DFT results

compound & symmetry & method & result \\
\hline
trigonal K4SeSO6 & P3m1 & SevenNet-0 (machine-learned potential) & unit cell volume 234.8 Å³; number of atoms in the cell 12 \\
In$_{2}$Ga$_{2}$PSbAsN & Pm & PET-OMat-S (machine-learned potential) & conventional cell volume (Z = 1) 188.0 Å³ \\
LaErS$_{3}$ & Pnma & r2SCAN meta-GGA & unit cell volume 1418 Å³; number of formula units Z 12; volume per atom 23.64 Å³ \\
CdHgSe$_{2}$ & P4/mmm & r2SCAN meta-GGA & unit-cell volume 93.31 Å³; number of formula units Z 1 \\
AgCu$_{2}$AsTe$_{3}$S & Cm & r2SCAN meta-GGA & unit-cell volume (Z = 2) 410.4 Å³ \\
Ti$_{3}$CuZn$_{2}$ & P4/mmm & DFT (PBEsol) & volume of the conventional unit cell (Z = 1) 86.97 Å³ \\
magnesium chloride & Pna2$_{1}$ & r2SCAN meta-GGA & cell volume V (12 atoms) 339.0 Å³ \\
K2SrTh2Mo6O24 & P-1 & HSE06 hybrid DFT & volume of the conventional unit cell 999.6 Å³; number of formula units Z 2; volume per atom 14.28 Å³ \\
ZnMn2O4 & I41/amd & r2SCAN meta-GGA & cell volume V (Z = 4) 301.0 Å³ \\
Cd2Mn3O5 & I4/mmm & MACE-MPA-0 (machine-learned potential) & cell volume V (Z = 2) 250.1 Å³ \\
Cd$_{2}$Hg$_{4}$Se$_{5}$S & Cm & MACE-MPA-0+D3(BJ) (machine-learned potential) & unit cell volume 691.4 Å³; number of atoms in the cell 24 \\
Li$_{2}$SnPbSe$_{3}$ & Cm & HSE06 hybrid DFT & volume of the unit cell (Z = 2) 355.9 Å³ \\
NaRhSe$_{2}$ & P$\bar{3}$m1 & r2SCAN meta-GGA & unit-cell volume 81.44 Å³; number of formula units Z 1; volume per atom 20.36 Å³ \\
La4Co2Rh & I-42d & r2SCAN meta-GGA & unit cell volume 685.7 Å³; number of formula units Z 4 \\
InB$_{5}$As$_{2}$Sb$_{4}$ & P3m1 & DFT (PBEsol) & volume of the conventional unit cell (Z = 1) 223.4 Å³; volume per atom 18.61 Å³ \\
Cd6Se4TeS & C222 & SevenNet-l3i5 (machine-learned potential) & unit cell volume 725.3 Å³; number of atoms in the cell 24 \\